{"formula": "ScLuAl2O6", "sg": "Pmma", "xc": "SevenNet-0 (machine-learned potential)", "unit cell volume (Z = 2) [Å³]": 199.3}
{"formula": "Ta4MnCo", "sg": "I422", "xc": "r2SCAN meta-GGA", "unit-cell volume (12 atoms) [Å³]": 186.8}
{"formula": "K2PdTe2", "sg": "Immm", "xc": "r2SCAN meta-GGA", "unit-cell volume (Z = 2) [Å³]": 327.8, "volume per atom [Å³]": 32.78}
{"formula": "Cu5Pb2O6", "sg": "P-31m", "xc": "DFT (PBE)", "unit cell volume (13 atoms) [Å³]": 181.8}
{"formula": "NaBiTe2", "sg": "R3m", "xc": "DFT (PBEsol)", "unit-cell volume (hexagonal axes, 12 atoms) [Å³]": 392.5, "volume per atom [Å³]": 32.71}
{"formula": "pyrite PtP2", "xc": "DFT (PBE)", "unit cell volume (12 atoms) [Å³]": 190.4, "volume per atom [Å³]": 15.87}
{"formula": "La2NiGe3", "sg": "Pmm2", "xc": "HSEsol", "unit cell volume (Z = 1) [Å³]": 128.9}
{"formula": "ZrNi4Si3", "sg": "P4/mmm", "xc": "r2SCAN meta-GGA", "cell volume (8 atoms) [Å³]": 104.0}
{"formula": "C2F6Hg2O6S2", "sg": "P-1", "xc": "HSE06+D3(BJ)", "conventional cell volume (Z = 1) [Å³]": 275.1, "volume per atom [Å³]": 15.29}
{"formula": "BaSr2Bi2O6", "sg": "I4/mmm", "xc": "HSE06 hybrid DFT", "unit cell volume [Å³]": 403.0, "number of atoms in the cell": 22}
{"formula": "Mo2IrNi", "sg": "P4/mmm", "xc": "DFT (PBEsol)", "unit cell volume (Z = 1) [Å³]": 54.67}
{"formula": "HfTi2N3", "sg": "P-3m1", "xc": "PET-OMAD-S (machine-learned potential)", "volume of the conventional unit cell (Z = 1) [Å³]": 60.15, "volume per atom [Å³]": 10.03}
{"formula": "BaAgSb", "sg": "I41md", "xc": "PET-MAD-S 1.6 (machine-learned potential)", "volume of the unit cell (12 atoms) [Å³]": 384.4}
{"formula": "YCo3GeB", "sg": "P6/mmm", "xc": "r2SCAN meta-GGA", "unit cell volume [Å³]": 149.3, "number of formula units Z": 2}
{"formula": "WVSi2", "sg": "Pmm2", "xc": "PET-OMAD-S (machine-learned potential)", "unit cell volume [Å³]": 55.00, "number of atoms in the cell": 4}
{"formula": "TlHfS2Cl", "sg": "P21/m", "xc": "DFT-LDA", "unit-cell volume (Z = 2) [Å³]": 239.8}
{"formula": "K4Ti3S14", "sg": "C2/c", "xc": "r2SCAN+rVV10", "conventional cell volume (Z = 4) [Å³]": 1961}
{"formula": "HfZrW2Si2", "sg": "Fmm2", "xc": "DFT (PBEsol)", "unit cell volume [Å³]": 382.8, "number of formula units Z": 4, "volume per atom [Å³]": 15.95}
{"formula": "CsSrLaF6", "sg": "P-6", "xc": "PBE0", "unit cell volume (Z = 1) [Å³]": 150.9}
{"formula": "Pb2CdSnTe4", "sg": "P4mm", "xc": "optPBE-vdW", "cell volume V [Å³]": 270.4, "number of atoms in the cell": 8}
{"formula": "NiNb2O6", "sg": "P42/mnm", "xc": "r2SCAN meta-GGA", "volume of the conventional unit cell (18 atoms) [Å³]": 202.7}
{"formula": "Cs2AgSnBr5", "sg": "Cmc21", "xc": "r2SCAN+rVV10", "volume of the unit cell (36 atoms) [Å³]": 1305}
{"formula": "A15 Nb3Pt", "xc": "OFR2", "cell volume (8 atoms) [Å³]": 135.8, "volume per atom [Å³]": 16.97}
{"formula": "ferroselite (FeSe2)", "xc": "DFT-LDA", "remark": "doubtful", "cell volume V [Å³]": 96.77, "number of formula units Z": 2}